Calculated properties

Ba3Pd4Ag2 intermetallic (space group C2/m) / r2SCAN / absorption of a small sphere in water (400 to 700 nm): 19 μm²/μm³ / absorption of a small sphere in water (700 to 1350 nm): 8.1 μm²/μm³
Cs2Rb4Au2O (space group I4/mmm) / r2SCAN / field gradient Vzz (Cs): -8.35 ×10²¹ V/m² / field gradient's asymmetry (Cs): 0.00 / quadrupole coupling size (Cs): 0.693 MHz / highest NQR line (Cs): 0.148 MHz / field gradient Vzz (Rb): -6.27 ×10²¹ V/m² / field gradient's asymmetry (Rb): 0.22
zirconium silver carbide Zr2AgC (space group Cmcm) / r2SCAN / elastic constant (C11): 268 GPa / elastic constant (C12): 73.0 GPa / elastic constant (C13): 84.2 GPa / elastic constant (C22): 189 GPa / elastic constant (C23): 99.3 GPa / elastic constant (C33): 273 GPa
Cs2AgNbS4 (space group Fddd) / r2SCAN+rVV10 / energy above hull: 12 meV/atom / cohesive energy: 4.20 eV/atom / density: 3.95 g/cm³
B3As2Sb (space group P-4m2), cell parameters taken from B3P2Sb / PET-MAD-S 1.6 (machine-learned potential) / lowest optical phonon at the zone centre (negative if imaginary): 97.12 cm⁻¹
glassy silicon zirconium aluminum calcium oxynitride (Si0.67Zr0.17Al0.09Ca0.07O1.191N0.463) / r2SCAN+rVV10 (remark: a learned potential made the glass) / electronic dielectric constant: 3.22 / static dielectric constant: 8.87
scandium copper silicide ScCuSi (space group P-62m) / r2SCAN / electrons per atom (filled shells, Sc 3d): 2.0 / band centre from the Fermi level (filled shells, Sc 3d): -2.32 eV / electrons per atom (filled shells, Cu 3d): 9.7 / band centre from the Fermi level (filled shells, Cu 3d): -3.58 eV / electrons per atom (filled shells, Si 3p): 3.5 / band centre from the Fermi level (filled shells, Si 3p): -3.03 eV
strontium rhodium molybdenum oxide Sr2RhMoO6 (space group I4/m) / r2SCAN+U / volume: 12 Å³/atom